Computed values

Q: What does HSE06 give for monoclinic NaSr2Fe2N3 [Cc] (with the lattice vectors of NaBa2Fe2N3)?
A: The calculated band gap is 1.6 eV.

Q: What does r²SCAN give for tetragonal SmAu2Al2 [P4/nmm]?
A: The states at Fermi level with spin-orbit coupling is 0.42 per eV per atom.

Q: What does r²SCAN give for W2CrAl [Immm]?
A: The energy of formation is 0.0 eV per atom.

Task: estimate the r2SCAN with HSE06 band edges result for N on O's site in HfZrO4 [P21] (site 2a at 0.43 0.14 0.37) (remark: further charges may be stable).
Answer: unpaired electrons (charge +3) 0.00, unpaired electrons (charge +2) 1, unpaired electrons (charge 0) 1 and unpaired electrons (charge -1) 0.00

Task: estimate the r²SCAN result for the 121Sb nuclear gamma resonance (NGR) spectrum of triclinic Mg2MnSbO6 [P1].
Answer: isomer shift against InSb (Sb) 7.72 mm/s, quadrupole coupling (Sb) 4.60 mm/s, field gradient Vzz (Sb) -10.5 ×10²¹ V/m² and field gradient's asymmetry (Sb) 0.04

Q: What does BEEF-vdW give for tetragonal ordered IrGa0.2Al0.8 [P4/mmm]?
A: The density of states within about 0.2 eV of the Fermi level is 0.385 states/eV per atom.

Task: estimate the r²SCAN result for the (111) surface of Zr3NbO [Pm-3m].
Answer: work function 4.2 eV

Task: estimate the r2SCAN+rVV10 result for δ-NbN(100) on top of rhombohedral RbLaSe2(10-14).
Answer: shortest distance across 2.52 Å and interface dipole 0.466 eV

Task: estimate the r2SCAN+rVV10 result for monoclinic Pb6Sb2AsI3 [C2/m].
Answer: band centre from the Fermi level (filled shells, I 5p) -3.64 eV

Q: What does r2SCAN+rVV10 give for monoclinic Ga2TeS2 [Cc] (at 300 kelvin)?
A: The cubic forces at classical thermal displacements percent of harmonic is 18, the four phonon percent of heat carrying phonons scattering is 16 and the tunnelling percent of conductivity is 2.

Task: estimate the r²SCAN result for monoclinic Zr2Nb3Si4 [P21/c].
Answer: states at the Fermi level per eV per atom of its element (Zr 4d) 0.41, states at the Fermi level per eV per atom of its element (Nb 4d) 0.53 and states at the Fermi level per eV per atom of its element (Si 3p) 0.075

Task: estimate the r²SCAN result for orthorhombic Sc5Mg4Co2 [Pbam].
Answer: states at the Fermi level 0.76 per eV per atom